First-principles data

tetragonal AgZn2InSe4 in I-4 | r2SCAN meta-GGA | ρ: 5.52 g/cm³ | energy relative to competing phases: 12 meV atom⁻¹ | E_coh: 2.97 eV/atom
monoclinic Br2·H2O in C2/c | r2SCAN+rVV10 | ρ: 3.32 g/cm³ | E_coh: 2.68 eV/atom
monoclinic SrMnO2 in P2_1/c | r2SCAN+U | ρ: 4.66 g/cm³
monoclinic NaFe2As2 in Pm | r2SCAN meta-GGA | ρ: 4.75 g/cm³ | E_coh: 3.50 eV/atom | total DOS at the Fermi energy: 0.28 per eV per atom
CsAgCl3 in I4/mcm | r2SCAN meta-GGA | ρ: 4.15 g/cm³ | E_coh: 2.83 eV/atom | total DOS at the Fermi energy: 0.20 per eV per atom
hexagonal NaNbO2 in P6_3/mmc | r2SCAN meta-GGA | ρ: 5.58 g/cm³ | energy relative to competing phases: 33 meV atom⁻¹ | E_coh: 5.73 eV/atom
monoclinic La4URu2 in C2/c | r2SCAN meta-GGA | ρ: 8.19 g/cm³ | E_coh: 5.12 eV/atom | total DOS at the Fermi energy: 0.825 per eV per atom
monoclinic RhBC3N3 in C2/m, no spin | r2SCAN meta-GGA | ρ: 3.32 g/cm³ | E_coh: 5.94 eV/atom | total DOS at the Fermi energy: 0.112 per eV per atom